First-principles data

With r2SCAN, we obtain for RhNi4 (I4/mmm) a r²SCAN-calculated μ_0M_s of 0.82 T, a μ0H_a (r2SCAN, self-consistent) of 5.4 T, an upper bound on (BH)_max from self-consistent r2SCAN of 135 kJ/m³ and a self-consistent r2SCAN magnetic hardness parameter of 1.82.
With r2SCAN, we obtain for Co4Fe (I4/m) a r²SCAN-calculated μ_0M_s of 2.20 T, a μ0H_a (r2SCAN, self-consistent) of 0.3 T, an upper bound on (BH)_max from self-consistent r2SCAN of 500 kJ/m³ and a self-consistent r2SCAN magnetic hardness parameter of 0.28.